{"formula": "LiRaAgAs2", "sg": "F222", "xc": "SCAN+rVV10", "cell volume V [Å³]": 463.2, "number of formula units Z": 4}
{"formula": "intermetallic Ag8In3Bi", "sg": "R3m", "xc": "SG4", "cell volume V (hexagonal axes, 36 atoms) [Å³]": 708.3}
{"formula": "ZnB9N", "sg": "R-3m", "xc": "r²SCAN", "cell volume V (hexagonal axes) [Å³]": 514.8, "number of atoms in the cell": 66}
{"formula": "intermetallic Ba2Au3Sn", "sg": "Pmm2", "xc": "r²SCAN", "cell volume V (6 atoms) [Å³]": 176.8}
{"formula": "AgCuAl2", "sg": "Pmm2", "xc": "r²SCAN", "cell volume V (Z = 1) [Å³]": 58.84}
{"formula": "Al4GeS4", "sg": "Pa-3", "xc": "r²SCAN", "cell volume V (72 atoms) [Å³]": 1531, "volume per atom [Å³]": 21.27}
{"formula": "Dion–Jacobson layered perovskite CsLaNb2O7", "xc": "r²SCANh", "cell volume V [Å³]": 171.7, "number of atoms in the cell": 11, "volume per atom [Å³]": 15.61}
{"formula": "intermetallic CsRbNi12In14", "sg": "P-3m1", "xc": "r²SCAN+rVV10", "cell volume V [Å³]": 1121, "number of formula units Z": 2}